Computed values

Within r²SCAN+U, BiFeSbO₆ (space group P312) (300 K) is found to have a wavenumber below which modes carry 50% of the heat in a polycrystal with 100 nm grains of 71 cm-1 and a wavenumber below which modes carry 90% of the heat in a polycrystal with 100 nm grains of 268 cm-1.

CuAl₃As₂Se₂ (space group P4̄m2) (300 K) was studied in r2SCAN meta-GGA, where its wavenumber below which modes carry 50% of the heat in a polycrystal with 100 nm grains equals 85 cm-1 and its wavenumber below which modes carry 90% of the heat in a polycrystal with 100 nm grains equals 157 cm-1.

Sr₃Si₂B₆O₁₆ (space group P1̄) (300 K) was studied in r2SCAN meta-GGA, where its wavenumber below which modes carry 50% of the heat in a polycrystal with 100 nm grains equals 82 cm-1 and its wavenumber below which modes carry 90% of the heat in a polycrystal with 100 nm grains equals 356 cm-1.

CuGa₅O₈ (space group F4̄3m) (600 K) was studied in r2SCAN meta-GGA, where its wavenumber below which modes carry 50% of the heat in a polycrystal with 100 nm grains equals 90 cm-1 and its wavenumber below which modes carry 90% of the heat in a polycrystal with 100 nm grains equals 373 cm-1.

Within r²SCAN+rVV10, Mg4TeSe3 (space group R3m) (at 300 K) is found to have a wavenumber below which modes carry 50% of the heat in a polycrystal with 100 nm grains of 66 cm-1 and a wavenumber below which modes carry 90% of the heat in a polycrystal with 100 nm grains of 110 cm-1.

Within r2SCAN meta-GGA, Cu₂ScAlO₄ (space group P3̄m1) (300 K) is found to have a wavenumber below which modes carry 50% of the heat in a polycrystal with 100 nm grains of 147 cm-1 and a wavenumber below which modes carry 90% of the heat in a polycrystal with 100 nm grains of 356 cm-1.

Sr₃Te₂S (space group I4/mmm) (300 K) was studied in r²SCAN+rVV10, where its wavenumber below which modes carry 50% of the heat in a polycrystal with 100 nm grains equals 69 cm-1 and its wavenumber below which modes carry 90% of the heat in a polycrystal with 100 nm grains equals 109 cm-1.

Within r2SCAN meta-GGA, Sr₂Ag(BO₃)₂ (space group C2/m) (300 K) is found to have a wavenumber below which modes carry 50% of the heat in a polycrystal with 100 nm grains of 73 cm-1 and a wavenumber below which modes carry 90% of the heat in a polycrystal with 100 nm grains of 312 cm-1.

CaGeF (space group R3̄m) (600 K) was studied in r2SCAN meta-GGA, where its wavenumber below which modes carry 50% of the heat in a polycrystal with 100 nm grains equals 75 cm-1 and its wavenumber below which modes carry 90% of the heat in a polycrystal with 100 nm grains equals 158 cm-1.

Within r²SCAN+rVV10, ordered Sr₀.₂₅Ca₀.₇₅Te (space group Cmmm) (300 K) is found to have a wavenumber below which modes carry 50% of the heat in a polycrystal with 100 nm grains of 61 cm-1 and a wavenumber below which modes carry 90% of the heat in a polycrystal with 100 nm grains of 100 cm-1.

Li₂Nb₂SeS₃ (space group P3m1) (300 K) was studied in r2SCAN meta-GGA, where its wavenumber below which modes carry 50% of the heat in a polycrystal with 100 nm grains equals 126 cm-1 and its wavenumber below which modes carry 90% of the heat in a polycrystal with 100 nm grains equals 169 cm-1.

Within r2SCAN meta-GGA, Ba₃Hf₂O₇ (space group I4/mmm) (300 K) is found to have a wavenumber below which modes carry 50% of the heat in a polycrystal with 100 nm grains of 104 cm-1 and a wavenumber below which modes carry 90% of the heat in a polycrystal with 100 nm grains of 314 cm-1.